First-principles data

## Si-Sr-O-N glass (cation ratio Si:Sr = 91:9, N/(N+O) = 0.67)
r2SCAN+rVV10 results
remark: a learned potential made the glass
minimum thermal conductivity at 300 K (Cahill-Pohl model): 1.4 W/mK
Cahill-Pohl minimum thermal conductivity at high temperature: 1.8 W/mK
longitudinal acoustic velocity: 8.01 km/s
transverse sound velocity vt: 4.59 km/s

## amorphous Ge13Sb8Te79
r2SCAN+rVV10 results
remark: a learned potential made the glass; its conductivities tend to be high
minimum thermal conductivity at 300 K (Cahill-Pohl model): 0.23 W/mK
Cahill-Pohl minimum thermal conductivity at high temperature: 0.23 W/mK
longitudinal acoustic velocity: 2.17 km/s
transverse sound velocity vt: 1.14 km/s

## GaSiWOx glass (Ga:Si:W = 50:30:20)
r2SCAN+rVV10 results
remark: a learned potential made the glass
minimum thermal conductivity at 300 K (Cahill-Pohl model): 0.74 W/mK
Cahill-Pohl minimum thermal conductivity at high temperature: 0.80 W/mK
longitudinal acoustic velocity: 3.99 km/s
transverse sound velocity vt: 2.27 km/s

## amorphous Ta42Ti27Zr21Hf10 oxide
r2SCAN+rVV10 results
remark: a learned potential made the glass
minimum thermal conductivity at 300 K (Cahill-Pohl model): 0.91 W/mK
Cahill-Pohl minimum thermal conductivity at high temperature: 1.0 W/mK
longitudinal acoustic velocity: 4.75 km/s
transverse sound velocity vt: 2.54 km/s

## TaLaOx glass (Ta:La = 65:35)
r2SCAN+rVV10 results
remark: a learned potential made the glass
minimum thermal conductivity at 300 K (Cahill-Pohl model): 0.70 W/mK
Cahill-Pohl minimum thermal conductivity at high temperature: 0.74 W/mK
longitudinal acoustic velocity: 3.91 km/s
transverse sound velocity vt: 2.04 km/s

## Si-Al-O-N glass (cation ratio Si:Al = 74:26, N/(N+O) = 0.08)
r2SCAN+rVV10 results
remark: a learned potential made the glass
minimum thermal conductivity at 300 K (Cahill-Pohl model): 1.1 W/mK
Cahill-Pohl minimum thermal conductivity at high temperature: 1.3 W/mK
longitudinal acoustic velocity: 6.01 km/s
transverse sound velocity vt: 3.63 km/s

## amorphous Al49Y29Hf22 oxide
r2SCAN+rVV10 results
remark: a learned potential made the glass
minimum thermal conductivity at 300 K (Cahill-Pohl model): 1.1 W/mK
Cahill-Pohl minimum thermal conductivity at high temperature: 1.2 W/mK
longitudinal acoustic velocity: 5.71 km/s
transverse sound velocity vt: 3.11 km/s

## amorphous Al70Nb24La6 oxide
r2SCAN+rVV10 results
remark: a learned potential made the glass
minimum thermal conductivity at 300 K (Cahill-Pohl model): 1.2 W/mK
Cahill-Pohl minimum thermal conductivity at high temperature: 1.4 W/mK
longitudinal acoustic velocity: 6.28 km/s
transverse sound velocity vt: 3.36 km/s

## amorphous Sn61Ga32Zn7 oxide
r2SCAN+rVV10 results
remark: a learned potential made the glass
minimum thermal conductivity at 300 K (Cahill-Pohl model): 1.0 W/mK
Cahill-Pohl minimum thermal conductivity at high temperature: 1.2 W/mK
longitudinal acoustic velocity: 5.49 km/s
transverse sound velocity vt: 2.83 km/s

## Si–As–Se glass (23 at.% Si, 27 at.% As and 50 at.% Se)
r2SCAN+rVV10 results
remark: a learned potential made the glass; its conductivities tend to be high
minimum thermal conductivity at 300 K (Cahill-Pohl model): 0.28 W/mK
Cahill-Pohl minimum thermal conductivity at high temperature: 0.28 W/mK
longitudinal acoustic velocity: 2.32 km/s
transverse sound velocity vt: 1.25 km/s

## TaSiTeOx glass (Ta:Si:Te = 64:30:6)
r2SCAN+rVV10 results
remark: a learned potential made the glass
minimum thermal conductivity at 300 K (Cahill-Pohl model): 0.76 W/mK
Cahill-Pohl minimum thermal conductivity at high temperature: 0.82 W/mK
longitudinal acoustic velocity: 4.03 km/s
transverse sound velocity vt: 2.34 km/s

## SiBN glass (atomic ratio Si:B:N = 60:27:13, 2.103 g/cm3)
r2SCAN+rVV10 results
remark: a learned potential made the glass
minimum thermal conductivity at 300 K (Cahill-Pohl model): 1.2 W/mK
Cahill-Pohl minimum thermal conductivity at high temperature: 1.5 W/mK
longitudinal acoustic velocity: 7.89 km/s
transverse sound velocity vt: 4.73 km/s

## B–C–N glass (25 at.% B, 65 at.% C and 10 at.% N, 2.802 g/cm3)
r2SCAN+rVV10 results
remark: a learned potential made the glass
minimum thermal conductivity at 300 K (Cahill-Pohl model): 1.9 W/mK
Cahill-Pohl minimum thermal conductivity at high temperature: 4.5 W/mK
longitudinal acoustic velocity: 13.5 km/s
transverse sound velocity vt: 8.05 km/s

## amorphous Sb51Si13Te36
r2SCAN+rVV10 results
remark: a learned potential made the glass; its conductivities tend to be high
minimum thermal conductivity at 300 K (Cahill-Pohl model): 0.27 W/mK
Cahill-Pohl minimum thermal conductivity at high temperature: 0.27 W/mK
longitudinal acoustic velocity: 2.41 km/s
transverse sound velocity vt: 1.33 km/s

## GaZnOx glass (Ga:Zn = 62:38)
r2SCAN+rVV10 results
remark: a learned potential made the glass
minimum thermal conductivity at 300 K (Cahill-Pohl model): 0.96 W/mK
Cahill-Pohl minimum thermal conductivity at high temperature: 1.1 W/mK
longitudinal acoustic velocity: 5.04 km/s
transverse sound velocity vt: 2.63 km/s

## As–Sb–Se glass (19 at.% As, 22 at.% Sb and 59 at.% Se)
r2SCAN+rVV10 results
remark: a learned potential made the glass; its conductivities tend to be high
minimum thermal conductivity at 300 K (Cahill-Pohl model): 0.26 W/mK
Cahill-Pohl minimum thermal conductivity at high temperature: 0.26 W/mK
longitudinal acoustic velocity: 2.22 km/s
transverse sound velocity vt: 1.17 km/s